Simulation summary

NaGa(SO4)2 [C2/m] | r2SCAN | energy offset between the first and second valence bands 0.26 eV